Computed values

| Crystal | Symmetry | Method | Maximum first-shell Br–neighbour separation r_max [Å] |
|---|---|---|---|
| Cs2Pb2I2Cl3Br | Amm2 | HSE06 hybrid DFT | 3.031 |